Computed values

Cs2GeSe4 [C2/m]; r2SCAN+rVV10; distance to the convex hull: 0.0 meV atom⁻¹; E_coh: 3.29 eV atom⁻¹; density: 4.36 g/cc; vs experiment: Cs2GeSe4 (monoclinic): density = 4.34 g/cm³ (single crystal, calculated from X-ray cell)
a-As48S52 (at.%); r2SCAN+D3 (remark: a learned potential made the glass); calculated Eg excluding tail states: 1.885 eV